## CaMg4Co [Cmmm]
PBE results
unit-cell volume (Z = 8): 1059 Å³

## chalcopyrite ZnGeAs2
PBE+rVV10L results
unit-cell volume: 370.9 Å³
number of atoms in the cell: 16

## AlNi2Hf2As [No. 122]
PET-OMat-S (machine-learned potential) results
unit-cell volume: 405.5 Å³
number of formula units Z: 4

## ZnCa4O5 [No. 79]
MACE-MPA-0 (machine-learned potential) results
unit-cell volume: 267.8 Å³
number of formula units Z: 2

## CuPt-ordered Ga2PAs [R3m]
MACE-MPA-0+D3(BJ) (machine-learned potential) results
unit-cell volume (hexagonal axes): 258.1 Å³
number of atoms in the cell: 12
volume per atom: 21.50 Å³

## Si2CN4 [No. 41]
r2SCAN+D3(BJ)-ATM results
unit-cell volume (Z = 4): 366.4 Å³
volume per atom: 13.09 Å³

## Sn3Cu2 [No. 167]
r2SCAN results
unit-cell volume (hexagonal axes, Z = 6): 630.7 Å³

## GaP
PW91 results
unit-cell volume (8 atoms): 169.8 Å³